r²SCAN predicts that Hf2Ni3Al (P63/mmc) has a lightness (L*) of 81, a redness (a*) of -2, a color parameter b* of -2 and a colour coordinate C* (CIELAB) of 3. HSE06 gives RuNiAl2 (P4/mmm) a computed energy gap of 0.00 eV. r²SCAN gives Cs3CmF6 (#14) a Cm magnetic moment of 6.36 μB. r²SCAN+rVV10 gives Ca2BiS (#166) a plasma energy ħω_p of 3.82 eV, a r.m.s. Fermi speed of 6.57 ×10⁵ m/s, a ρλ of 23.9 ×10⁻¹⁶ Ω m², a minimum plasma energy ħω_p of 0.17 eV, a ħω_p (max) of 4.68 eV and a figure of merit ρλ along the optimal transport axis of 16.0 ×10⁻¹⁶ Ω m². PBEsol gives NbAu (#67) an atomic volume of 17.1 Å³/atom. PET-OMat-S (machine-learned potential) gives TiV2S6 (#162) (remark: doubtful: it includes the strain energy of another functional's geometry) a ΔHf of -0.98 eV/atom. r²SCAN+SOC gives In2GeSe4 (#12) (remark: The undoped crystal's own electrons and holes change the coefficient by 10 μV/K or more up to 10¹⁹ per cm³ at 600 K and up to 10²⁰ at 900 K, and the second set's often at heavier doping and lower temperature too. Those values, of which some even have their sign reversed, hang on the gap, and on giving electrons and holes the same relaxation time. r2SCAN usually makes a gap too narrow. HSE06 gives these bands a gap of 0.56 eV) an intrinsic Seebeck coefficient at 300 K of -106 μV/K, an intrinsic Seebeck coefficient at 600 K of -48 μV/K and an intrinsic Seebeck coefficient at 900 K of -33 μV/K. r²SCAN gives TaNi2Ir (P4/mmm) an avg. Bader vol. (Ta) of 12.0 Å³, an avg. Bader vol. (Ni) of 11.3 Å³ and an avg. Bader vol. (Ir) of 17.7 Å³. r²SCAN gives La3GaSi3 (#44) a principal EFG component Vzz at the Ga site of -2.62 ×10²¹ V/m², a Ga quadrupolar asymmetry parameter ηQ of 0.29, an unsigned quadrupole coupling constant (QCC) of Ga of 10.8 MHz and a highest nuclear quadrupole resonance frequency of gallium of 5.50 MHz. r²SCAN predicts that Sr3CaAu (Cm) has an atomic volume of 42.7 Å³/atom. r²SCAN gives MnNi5S (#123) a volume scaling exponent of the magnetic moment of 0.98 and a bulk modulus under hydrostatic loading of 178 GPa. r²SCAN predicts that TiNbN2 (#123) (remark: metallic, and in good metals electrons carry most of the heat) has a Pugh ratio (K/G) of 1.80, a longitudinal speed of sound of 8.86 km s⁻¹, a shear-wave speed cs of 5.00 km s⁻¹, a mean sound speed of 5.57 km s⁻¹, a Debye temperature θD of 765 K and an amorphous limit of the lattice thermal conductivity of 2.2 W/(m K).